GGA-PBEsol predicts that Cd5BeS5Te (P3m1) has a volume of 24 Å³/atom.

r²SCAN gives Cr3Mg2MnS8 (R-3m, no. 166) (at 600 K) a cubic forces at classical thermal displacements percent of harmonic of 24, a four phonon percent of heat carrying phonons scattering of 10 and a tunnelling percent of conductivity of 9.

r²SCAN predicts that O12S3Sn2 (P-1, no. 2) has an energy above hull of 1 meV/atom, a cohesive energy of 4.38 eV/atom, a density of 3.76 g/cm³ and a formation energy with spin-orbit coupling of -1.466 eV/atom.

r²SCAN predicts that gamma-germanium nitride (Fd-3m, no. 227) has a distance to the next valence band of 0.00 eV.